Computed values

r²SCAN gives half-Heusler NbCoSb a cell volume (12 atoms) of 209.3 Å³ and a volume per atom of 17.44 Å³.

r²SCAN predicts that orthorhombic NiPbGe [Cmcm, No. 63] has a unit cell volume (36 atoms) of 708.8 Å³.

PET-OMAD-S (machine-learned potential) predicts that Ta2MoB6 [R-3m] has a volume of the unit cell (hexagonal axes) of 240.3 Å³, a number of formula units Z of 3 and a volume per atom of 8.901 Å³.

GGA-PBE predicts that rhombohedral CaGeS₂ [R3̄m, No. 166] has a volume of the unit cell (hexagonal axes, Z = 3) of 264.7 Å³.

GAM gives orthorhombic Zr₂CN [Pnnm, No. 58] a cell volume of 101.1 Å³ and a number of formula units Z of 2.

GGA-PBE predicts that tetragonal Ta₅C₄ [I4/m, No. 87] has a conventional cell volume (18 atoms) of 220.0 Å³.

GGA-PBE gives orthorhombic HfTiN₂ [Pmmn, No. 59] a unit-cell volume of 86.72 Å³ and a number of formula units Z of 2.

HSE03 gives orthorhombic Pt₃AgCu₄ [Pmm2, No. 25] a unit cell volume of 112.1 Å³ and a number of atoms in the cell of 8.

r²SCAN gives trigonal C₂H [P3̄m1, No. 164] a conventional cell volume (Z = 2) of 38.94 Å³ and a volume per atom of 6.490 Å³.

r2SCAN+rVV10 gives monoclinic AlNOF₄ [Pc, No. 7] a unit cell volume of 153.9 Å³, a number of formula units Z of 2 and a volume per atom of 10.99 Å³.

PET-MAD-S 1.6 (machine-learned potential) predicts that cubic TiOs₂Pb [Fm3̄m, No. 225] has a unit cell volume of 261.8 Å³, a number of atoms in the cell of 16 and a volume per atom of 16.36 Å³.

r²SCAN predicts that Sc2Ni3 [I4/mmm] has a volume of the conventional unit cell of 144.7 Å³, a number of atoms in the cell of 10 and a volume per atom of 14.47 Å³.

r2SCAN+rVV10 predicts that tetragonal LuSbTe [P4/nmm, No. 129] has a volume of the unit cell of 162.7 Å³ and a number of formula units Z of 2.

r²SCAN gives MnP-type vanadium(II) sulfide a volume of the conventional unit cell of 108.1 Å³ and a number of atoms in the cell of 8.

r²SCAN predicts that MgHfB4 [P6/mmm] has a volume of the conventional unit cell of 58.92 Å³ and a number of atoms in the cell of 6.

GGA-PBEsol predicts that orthorhombic Cu₂CdSiSe₄ [Pmn2₁, No. 31] has a volume of the conventional unit cell of 350.6 Å³ and a number of formula units Z of 2.